Within DFT-HSE06, NiSbO2Cl (P2_1/m) is found to have a calculated Eg of 3.24 eV.